Within r²SCAN, Cu2Mg11O13 (C2/m) is found to have an rms displacement of O along the a axis at 298 K of 0.066 Å, a square root of the b-axis mean-square displacement of O at 298 K of 0.065 Å and a u_rms of O along c at 298 K of 0.067 Å.
TlHg₅Cl₁₁ (C2/m, #12) was studied in r2SCAN+rVV10, where its rms displacement of Cl along the a axis at 298 K equals 0.178 Å, its square root of the b-axis mean-square displacement of Cl at 298 K equals 0.181 Å and its u_rms of Cl along c at 298 K equals 0.159 Å.
Within r²SCAN, SrYCuS₃ (Pnma, #62) is found to have an rms displacement of Sr along the a axis at 298 K of 0.126 Å, a square root of the b-axis mean-square displacement of Sr at 298 K of 0.084 Å, a u_rms of Sr along c at 298 K of 0.095 Å, an rms displacement of Y along the a axis at 298 K of 0.080 Å, a square root of the b-axis mean-square displacement of Y at 298 K of 0.075 Å and a u_rms of Y along c at 298 K of 0.091 Å.
Cu₂In₂SiS₆ (Cc, #9) was studied in r²SCAN, where its rms displacement of Si along the a axis at 298 K equals 0.086 Å, its square root of the b-axis mean-square displacement of Si at 298 K equals 0.089 Å, its u_rms of Si along c at 298 K equals 0.086 Å, its rms displacement of S along the a axis at 298 K equals 0.104 Å, its square root of the b-axis mean-square displacement of S at 298 K equals 0.107 Å and its u_rms of S along c at 298 K equals 0.106 Å.
Within r²SCAN, Ag₃Ga₂AlSe₆ (I4̄, #82) is found to have a u_rms of Se along c at 298 K of 0.134 Å and a u_rms of Se perpendicular to c at 298 K of 0.117 Å.
Within r2SCAN+rVV10, ordered BaTe₀.₂₅S₀.₇₅ (Cmmm, #65) is found to have an rms displacement of S along the a axis at 298 K of 0.110 Å, a square root of the b-axis mean-square displacement of S at 298 K of 0.112 Å and a u_rms of S along c at 298 K of 0.108 Å.
Within r2SCAN+rVV10, K₃TaS₄ (Pnma, #62) is found to have an rms displacement of K along the a axis at 298 K of 0.156 Å, a square root of the b-axis mean-square displacement of K at 298 K of 0.197 Å, a u_rms of K along c at 298 K of 0.163 Å, an rms displacement of Ta along the a axis at 298 K of 0.111 Å, a square root of the b-axis mean-square displacement of Ta at 298 K of 0.133 Å and a u_rms of Ta along c at 298 K of 0.114 Å.
Within r2SCAN+rVV10, Rb₂MgTe₂ (Ibam, #72) is found to have an rms displacement of Te along the a axis at 298 K of 0.170 Å, a square root of the b-axis mean-square displacement of Te at 298 K of 0.159 Å and a u_rms of Te along c at 298 K of 0.141 Å.
CaSn₂N₂ (R3̄m, #166) was studied in r2SCAN+rVV10, where its u_rms of Ca along c at 298 K equals 0.091 Å, its u_rms of Ca perpendicular to c at 298 K equals 0.074 Å, its u_rms of Sn along c at 298 K equals 0.088 Å, its u_rms of Sn perpendicular to c at 298 K equals 0.081 Å, its u_rms of N along c at 298 K equals 0.098 Å and its u_rms of N perpendicular to c at 298 K equals 0.078 Å.
Within r²SCAN, CsO₃ (P2₁/c, #14) is found to have an rms displacement of Cs along the a axis at 298 K of 0.175 Å, a square root of the b-axis mean-square displacement of Cs at 298 K of 0.184 Å, a u_rms of Cs along c at 298 K of 0.180 Å, an rms displacement of O along the a axis at 298 K of 0.234 Å, a square root of the b-axis mean-square displacement of O at 298 K of 0.237 Å and a u_rms of O along c at 298 K of 0.219 Å.
CsHoCdTe₃ (Cmcm, #63) was studied in r2SCAN+rVV10, where its rms displacement of Cs along the a axis at 298 K equals 0.149 Å, its square root of the b-axis mean-square displacement of Cs at 298 K equals 0.144 Å, its u_rms of Cs along c at 298 K equals 0.183 Å, its rms displacement of Ho along the a axis at 298 K equals 0.103 Å, its square root of the b-axis mean-square displacement of Ho at 298 K equals 0.133 Å and its u_rms of Ho along c at 298 K equals 0.106 Å.
Within r²SCAN, olivine-type LiMgPO₄ is found to have an rms displacement of Li along the a axis at 298 K of 0.134 Å, a square root of the b-axis mean-square displacement of Li at 298 K of 0.120 Å, a u_rms of Li along c at 298 K of 0.120 Å, an rms displacement of Mg along the a axis at 298 K of 0.071 Å, a square root of the b-axis mean-square displacement of Mg at 298 K of 0.075 Å and a u_rms of Mg along c at 298 K of 0.076 Å.
Fe4Al3Si (P4/mmm) was studied in r²SCAN, where its u_rms of Fe along c at 298 K equals 0.064 Å, its u_rms of Fe perpendicular to c at 298 K equals 0.070 Å, its u_rms of Al along c at 298 K equals 0.074 Å, its u_rms of Al perpendicular to c at 298 K equals 0.066 Å, its u_rms of Si along c at 298 K equals 0.065 Å and its u_rms of Si perpendicular to c at 298 K equals 0.060 Å.
Within r2SCAN+rVV10, BaGa2Te2Se2 (Cccm) is found to have an rms displacement of Te along the a axis at 298 K of 0.113 Å, a square root of the b-axis mean-square displacement of Te at 298 K of 0.138 Å, a u_rms of Te along c at 298 K of 0.108 Å, an rms displacement of Se along the a axis at 298 K of 0.115 Å, a square root of the b-axis mean-square displacement of Se at 298 K of 0.117 Å and a u_rms of Se along c at 298 K of 0.127 Å.
MgIn2SnO6 (R3) was studied in r²SCAN, where its u_rms of Mg along c at 298 K equals 0.077 Å, its u_rms of Mg perpendicular to c at 298 K equals 0.071 Å, its u_rms of In along c at 298 K equals 0.068 Å, its u_rms of In perpendicular to c at 298 K equals 0.061 Å, its u_rms of Sn along c at 298 K equals 0.060 Å and its u_rms of Sn perpendicular to c at 298 K equals 0.056 Å.
Within r2SCAN+U, BaLaCrO4 (I4mm) is found to have a u_rms of Ba along c at 298 K of 0.060 Å, a u_rms of Ba perpendicular to c at 298 K of 0.071 Å, a u_rms of La along c at 298 K of 0.061 Å, a u_rms of La perpendicular to c at 298 K of 0.081 Å, a u_rms of Cr along c at 298 K of 0.065 Å and a u_rms of Cr perpendicular to c at 298 K of 0.053 Å.
Within r2SCAN+rVV10, CsYCdTe₃ (Cmcm, #63) is found to have an rms displacement of Cs along the a axis at 298 K of 0.150 Å, a square root of the b-axis mean-square displacement of Cs at 298 K of 0.145 Å, a u_rms of Cs along c at 298 K of 0.186 Å, an rms displacement of Y along the a axis at 298 K of 0.104 Å, a square root of the b-axis mean-square displacement of Y at 298 K of 0.135 Å and a u_rms of Y along c at 298 K of 0.107 Å.
Within r²SCAN, Sr2ZnCoO2Se2 (P3m1) is found to have a u_rms of Sr along c at 298 K of 0.112 Å, a u_rms of Sr perpendicular to c at 298 K of 0.091 Å, a u_rms of Zn along c at 298 K of 0.096 Å, a u_rms of Zn perpendicular to c at 298 K of 0.113 Å, a u_rms of Co along c at 298 K of 0.096 Å and a u_rms of Co perpendicular to c at 298 K of 0.098 Å.
Within r²SCAN, NdRh₄B₄ (P4₂/nmc, #137) is found to have a u_rms of Nd along c at 298 K of 0.062 Å, a u_rms of Nd perpendicular to c at 298 K of 0.068 Å, a u_rms of Rh along c at 298 K of 0.067 Å, a u_rms of Rh perpendicular to c at 298 K of 0.066 Å, a u_rms of B along c at 298 K of 0.084 Å and a u_rms of B perpendicular to c at 298 K of 0.080 Å.
BaCdSbF (P4/nmm, #129) was studied in r2SCAN+rVV10, where its u_rms of Ba along c at 298 K equals 0.121 Å, its u_rms of Ba perpendicular to c at 298 K equals 0.100 Å, its u_rms of Cd along c at 298 K equals 0.133 Å, its u_rms of Cd perpendicular to c at 298 K equals 0.116 Å, its u_rms of Sb along c at 298 K equals 0.109 Å and its u_rms of Sb perpendicular to c at 298 K equals 0.108 Å.
Y₃NiAlS₇ (P6₃, #173) was studied in r²SCAN, where its u_rms of Y along c at 298 K equals 0.090 Å, its u_rms of Y perpendicular to c at 298 K equals 0.090 Å, its u_rms of Ni along c at 298 K equals 0.092 Å, its u_rms of Ni perpendicular to c at 298 K equals 0.090 Å, its u_rms of Al along c at 298 K equals 0.076 Å and its u_rms of Al perpendicular to c at 298 K equals 0.091 Å.
Sr₂Ni(BO₃)₂ (C2/m, #12) was studied in r2SCAN+U, where its rms displacement of B along the a axis at 298 K equals 0.070 Å, its square root of the b-axis mean-square displacement of B at 298 K equals 0.069 Å, its u_rms of B along c at 298 K equals 0.078 Å, its rms displacement of O along the a axis at 298 K equals 0.079 Å, its square root of the b-axis mean-square displacement of O at 298 K equals 0.078 Å and its u_rms of O along c at 298 K equals 0.103 Å.
Within r²SCAN, Na₃BS₃ (C2/c, #15) is found to have an rms displacement of S along the a axis at 298 K of 0.126 Å, a square root of the b-axis mean-square displacement of S at 298 K of 0.125 Å and a u_rms of S along c at 298 K of 0.133 Å.
AgZnFeF₆ (P3̄1c, #163) was studied in r2SCAN+U, where its u_rms of F along c at 298 K equals 0.156 Å and its u_rms of F perpendicular to c at 298 K equals 0.137 Å.